First-principles data

Mg3AsCl3 (space group Pm-3m) / DFT (r2SCAN) / softest optical mode frequency at q = 0 (negative if unstable) 93.00 1/cm
Ta2Ni4Al3Ga3 (space group I4/mmm) / MACE-MPA-0 (machine-learned potential) / softest optical mode frequency at q = 0 (negative if unstable) 84.64 1/cm